Calculated properties

| Formula | Symmetry | Method | Result |
|---|---|---|---|
| ZrTiSi2Se2 | P4mm | SOGGA | volume of the unit cell 100.0 Å³; number of atoms in the cell 6 |
| Ta2V3 | Fmmm | r2SCAN meta-GGA | volume of the unit cell (20 atoms) 305.2 Å³; volume per atom 15.26 Å³ |
| B2 ZrRu | Pm-3m | SCAN | volume of the unit cell (2 atoms) 34.53 Å³; volume per atom 17.27 Å³ |
| MgZrN2 | P3m1 | HSE06 hybrid DFT | volume of the unit cell 50.36 Å³; number of formula units Z 1 |
| Cd3HgZn2S6 | P3m1 | DFT (PBEsol) | volume of the unit cell 274.6 Å³; number of atoms in the cell 12 |
| Cs2Rb2MoO5 | C2 | r2SCAN meta-GGA | volume of the unit cell 444.4 Å³; number of atoms in the cell 20; volume per atom 22.22 Å³ |
| Ag8In | I4/mmm | DFT (PBEsol) | volume of the unit cell 308.1 Å³; number of formula units Z 2 |
| TiMo7 | P4/mmm | HSE06 hybrid DFT | volume of the unit cell (8 atoms) 123.1 Å³ |